Simulation summary

linear response in r2SCAN gives La5AsS4 (I4/mmm) an electron-phonon coupling λ in r2SCAN of 0.35.